Calculated properties

Formula, Space group, Case, Functional, Result, measured
CaTiNbIr2, I-4m2, -, PBEsol+DMFT, Sommerfeld coefficient γ 8.020 mJ/(mol K²), -
Sr4Hf2Ti2O11, Pm, -, PBEsol+DMFT, Sommerfeld coefficient γ 7.71 mJ/(mol K²), -
PtNiAl2, Fm-3m, -, PET-OMAD-S (machine-learned potential), minimum optical phonon frequency ω_min at the Γ point (imaginary modes negative) 120.5 1/cm; orientation-averaged linear thermal expansion coefficient αL(300 K) 13.05 ×10⁻⁶ K⁻¹; heat-capacity-weighted average of the mode Grüneisen parameters at room temperature 2.338; Cp(300 K) 93.60 J/(mol K); S(298.15 K) 126.32 J/(mol K), -
DyB2C2, P4/mbm, -, r2SCAN, E_hull 0.0 meV atom⁻¹; density of states at the Fermi level 0.17 per eV per atom; unrenormalised electronic heat capacity coefficient 2.05 mJ/(mol K²); mass density 6.83 g/cm³, -
zinc-blende SiGe, F-43m, at 4.5 GPa, r2SCAN, orientation-averaged linear thermal expansion coefficient αL(300 K) 2.981 ×10⁻⁶ K⁻¹; heat-capacity-weighted average of the mode Grüneisen parameters at room temperature 0.539; Cp(300 K) 42.16 J/(mol K); S(298.15 K) 47.90 J/(mol K), -
MnPd3Cu3, P6_3/m, -, r2SCAN, E_hull 88 meV atom⁻¹; atomisation energy per atom 4.06 eV atom⁻¹; density of states at the Fermi level 0.28 per eV per atom; unrenormalised electronic heat capacity coefficient 4.62 mJ/(mol K²); mass density 9.91 g/cm³, -
YZrGa, I4/mmm, -, r2SCAN, E_hull 17 meV atom⁻¹; atomisation energy per atom 4.74 eV atom⁻¹; density of states at the Fermi level 0.81 per eV per atom; unrenormalised electronic heat capacity coefficient 5.70 mJ/(mol K²); mass density 5.82 g/cm³, -
hexagonal Ga2S3, P61, -, r2SCAN, vibrational entropy at 50 K 14.5 J/(mol K); vibrational entropy at 100 K 44.5 J/(mol K); vibrational entropy at 200 K 100.0 J/(mol K); vibrational entropy at 298 K 141.5 J/(mol K); vibrational entropy at 600 K 223.5 J/(mol K); vibrational entropy at 1000 K 286.0 J/(mol K), Ga2S3 (Cc): standard entropy = 142.3 J/(mol K) (298 K)
CaSc2S4, Pnma, -, r2SCAN, vibrational entropy at 50 K 10.5 J/(mol K); vibrational entropy at 100 K 48.3 J/(mol K); vibrational entropy at 200 K 128.8 J/(mol K); vibrational entropy at 298 K 189.0 J/(mol K); vibrational entropy at 600 K 305.2 J/(mol K); vibrational entropy at 1000 K 392.7 J/(mol K), -
Zr6SiTe2, Pnma, element: Te, "a learned potential, harmonic, on a structure that the potential relaxed and DFT didn't", "ω_upper/ω_lower of the lowest phonon gap (MLIP, 1 if none) 1.27; ZPE (MLIP) 31.5 meV atom⁻¹; vibrational entropy at 298 K from a machine-learning potential 297.0 J/(mol K); average vibrational frequency of Te from a machine-learning potential 146 1/cm; one-dimensional root-mean-square displacement of tellurium at 298 K (MLIP) 0.071 angstrom", -
C18H20CoN4O6, P-1, -, r2SCAN+rVV10, vibrational entropy at 50 K 49 J/(mol K); vibrational entropy at 100 K 147 J/(mol K); vibrational entropy at 200 K 318 J/(mol K); vibrational entropy at 298 K 475 J/(mol K); vibrational entropy at 600 K 902 J/(mol K); vibrational entropy at 1000 K 1343 J/(mol K), -
HfRuRhAl, F-43m, -, PBEsol, minimum optical phonon frequency ω_min at the Γ point (imaginary modes negative) 183.0 1/cm; orientation-averaged linear thermal expansion coefficient αL(300 K) 6.910 ×10⁻⁶ K⁻¹; heat-capacity-weighted average of the mode Grüneisen parameters at room temperature 1.749; Cp(300 K) 93.24 J/(mol K); S(298.15 K) 115.20 J/(mol K), -
Ce3W2N6, I4/mmm, -, r2SCAN, E_hull 0.0 meV atom⁻¹; atomisation energy per atom 6.46 eV atom⁻¹; density of states at the Fermi level 0.45 per eV per atom; unrenormalised electronic heat capacity coefficient 11.6 mJ/(mol K²); mass density 9.44 g/cm³; E_form (SOC) -1.303 eV atom⁻¹, -
NbSiP, P4/nmm, -, PBEsol+DMFT, Sommerfeld coefficient γ 2.058 mJ/(mol K²), -
FeCo5, C2/m, -, r2SCAN, E_hull 3 meV atom⁻¹; atomisation energy per atom 4.79 eV atom⁻¹; density of states at the Fermi level 0.75 per eV per atom; unrenormalised electronic heat capacity coefficient 10.62 mJ/(mol K²); mass density 8.72 g/cm³, -
B2 TiCo, Pm-3m, -, PBEsol+DMFT, Sommerfeld coefficient γ 10.848 mJ/(mol K²), -
Na3Zn2PtO6, C2/m, -, r2SCAN, E_hull 0.0 meV atom⁻¹; atomisation energy per atom 3.83 eV atom⁻¹; density of states at the Fermi level 0.42 per eV per atom; unrenormalised electronic heat capacity coefficient 12.0 mJ/(mol K²); mass density 6.27 g/cm³; E_form (SOC) -1.436 eV atom⁻¹, -
LaYZn2Ga2, P3m1, -, r2SCAN, E_hull 0.0 meV atom⁻¹; atomisation energy per atom 3.43 eV atom⁻¹; density of states at the Fermi level 0.15 per eV per atom; unrenormalised electronic heat capacity coefficient 2.10 mJ/(mol K²); mass density 6.39 g/cm³, -
zinc-blende MnSe, F-43m, -, r2SCAN, "constant-volume heat capacity (Cv, 50 K) 17.8 J/(mol K); constant-volume heat capacity (Cv, 100 K) 33.4 J/(mol K); constant-volume heat capacity (Cv, 200 K) 44.4 J/(mol K); constant-volume heat capacity (Cv, 298 K) 47.4 J/(mol K); constant-volume heat capacity (Cv, 600 K) 49.2 J/(mol K); constant-volume heat capacity (Cv, 1000 K) 49.6 J/(mol K)", "MnSe (Fm-3m): heat capacity = 12.2 cal/(mol K) (287 K, calorimetry)"
In4SnGeSe8, R3m, -, r2SCAN+rVV10, E_hull 100 meV atom⁻¹; atomisation energy per atom 3.33 eV atom⁻¹; density of states at the Fermi level 0.26 per eV per atom; unrenormalised electronic heat capacity coefficient 8.5 mJ/(mol K²); mass density 5.54 g/cm³; E_form (SOC) -0.490 eV atom⁻¹, -
V5Fe6Al, Immm, -, r2SCAN, E_hull 71 meV atom⁻¹; atomisation energy per atom 4.68 eV atom⁻¹; density of states at the Fermi level 0.90 per eV per atom; unrenormalised electronic heat capacity coefficient 25.4 mJ/(mol K²); mass density 6.81 g/cm³, -
MnP2O7, P2_1, -, r2SCAN+U, "constant-volume heat capacity (Cv, 50 K) 16 J/(mol K); constant-volume heat capacity (Cv, 100 K) 50 J/(mol K); constant-volume heat capacity (Cv, 200 K) 112 J/(mol K); constant-volume heat capacity (Cv, 298 K) 153 J/(mol K); constant-volume heat capacity (Cv, 600 K) 211 J/(mol K); constant-volume heat capacity (Cv, 1000 K) 234 J/(mol K)", -
LaEu3Al8, R3m, -, r2SCAN, E_hull 0.0 meV atom⁻¹; atomisation energy per atom 3.74 eV atom⁻¹; density of states at the Fermi level 0.52 per eV per atom; unrenormalised electronic heat capacity coefficient 14.6 mJ/(mol K²); mass density 5.14 g/cm³, -
SiS2, Pna21, -, r2SCAN, "constant-volume heat capacity (Cv, 50 K) 12.6 J/(mol K); constant-volume heat capacity (Cv, 100 K) 29.4 J/(mol K); constant-volume heat capacity (Cv, 200 K) 50.4 J/(mol K); constant-volume heat capacity (Cv, 298 K) 60.9 J/(mol K); constant-volume heat capacity (Cv, 600 K) 70.8 J/(mol K); constant-volume heat capacity (Cv, 1000 K) 73.2 J/(mol K)", SiS2 (Ibam): heat capacity = 77.5 J/(mol K) (298 K)